Crystal	Symmetry	System	Functional	Remark	Result
bcc Cs(110)/orthorhombic Al4CO4(110) interface	-	-	r2SCAN+rVV10	this method failed a lab check: work of separation	work of separation 0.57 J/m²
Pb2PtPuO6	C2/m	-	r2SCAN+U	-	states at the Fermi level per eV per atom of its element (Pb 6s) 0.027; states at the Fermi level per eV per atom of its element (Pb 6p) 0.024; states at the Fermi level per eV per atom of its element (Pt 5d) 0.40; states at the Fermi level per eV per atom of its element (Pu 6d) 0.010; states at the Fermi level per eV per atom of its element (Pu 5f) 0.10; states at the Fermi level per eV per atom of its element (O 2p) 0.075
Cs2LiTlCl6	Fm-3m	+1% (001) biaxial strain	r2SCAN	-	lowest optical phonon at the zone centre (negative if imaginary) 45.09 cm⁻¹; mean electronic relative permittivity 3.169; long-wavelength refractive index (mean over directions) 1.780
ScFe2SiC	Cmcm	(110) face	r2SCAN	-	surface energy 2.26 J/m2